[r2SCAN+rVV10] Mg2HgS3 (No. 43): cell volume V (Z = 16) = 2249 Å³
[LDA] Sn4S2TeSe (No. 6): cell volume V = 202.9 Å³, number of formula units Z = 1
[r2SCAN] Ag2PtO3 (No. 12): cell volume V (Z = 4) = 333.8 Å³
[r2SCAN+U+rVV10] Cu2TiF8 (No. 12): cell volume V (22 atoms) = 258.9 Å³, volume per atom = 11.77 Å³